With DFT (r2SCAN), we obtain for a boron interstitial defect (B_i) in MnP-type nickel monosilicide (remark: with the framework broken) an E_bind (single B interstitial) of -2.14 eV.